La₂Co₂Ge₂N [C2/m] by GGA-PBEsol => unit cell volume (14 atoms) 242.8 Å³, volume per atom 17.34 Å³
KCuAsO₄ [I4̄] by r2SCAN+U => unit cell volume (Z = 2) 224.4 Å³